Calculated properties

At the r2SCAN level, Zr2SnSb3 in P-4m2, #115 shows an absorption cross section per unit volume of a small sphere in water from 400 to 700 nm of 9.2 μm²/μm³ and an absorption cross section per unit volume of a small sphere in water from 700 to 1350 nm of 4.2 μm²/μm³.